Formula & Symmetry & Case & Method & Result & experiment \\
\hline
triclinic GdTeI$_6$ & P1 & - & r²SCAN & density 4.65 g/cm³; cohesive energy 2.53 eV/atom & - \\
Ru2Al3 & I4/mmm & - & GGA-PBEsol & bulk modulus 191 GPa & - \\
trigonal SrGaSnH & P3m1 & biaxial ε$_∥$ = +1.6%, (0001) plane & HSE06@PBE & calculated band gap 0.91 eV & - \\
monoclinic SrHSeBr & C2/m & - & HSE & calculated band gap 4.23 eV & - \\
hexagonal NaZnP & P-6m2 & - & r²SCAN & calculated band gap 0.80 eV & - \\
tetragonal AgAlSiTe$_4$ & I-4 & - & r²SCAN & density 5.11 g/cm³; energy above competing phases 41 meV/atom; cohesive energy 3.14 eV/atom & - \\
triclinic CdCr$_2$O$_5$ & P-1 & - & GGA-PBE & density 5.16 g/cm³; energy above competing phases 64 meV/atom; cohesive energy 4.73 eV/atom; states at Fermi level 0.30 per eV per atom & - \\
orthorhombic K$_2$Mn$_2$FeS$_4$ & Ccce & - & GGA-PBE & calculated band gap 0.35 eV & - \\
rhombohedral MgPb$_2$P$_2$ & R-3m & - & r²SCAN & density 6.49 g/cm³; energy above competing phases 59 meV/atom; cohesive energy 3.09 eV/atom; states at Fermi level 0.15 per eV per atom & - \\
monoclinic Li$_2$InAlS$_4$ & Pc & - & r²SCAN & net magnetic moment 0.00 μB/atom & - \\
CsNaCl2 (cesium sodium chloride) & P4/mmm, no. 123 & - & GGA-PBEsol & volume 34.2 Å³/atom & - \\
tetragonal Ba & I4/mmm & - & GGA-PBEsol & resistivity from phonons at 300 K (in the basal plane) 30.43 μΩ cm; resistivity from phonons at 300 K (along c) 30.31 μΩ cm; electron-phonon coupling constant λ 0.272; electrons' mean free path at 300 K 9.377 nm & Ba (Im-3m): resistivity = 34 μΩ cm (298 K); Ba (bcc, Im-3m): resistivity = 34 μΩ cm (300 K) \\